DFT results

Task: estimate the GGA-PBEsol result for Pt3Pd6Tl2Cd in C2/m.
Answer: volume 16.0 Å³ per atom

Q: What does HISS give for RuCo2Ni2 in R-3m (+1.6% biaxial strain in the (0001) plane, other dimensions held)?
A: The calculated band gap is 0.00 eV.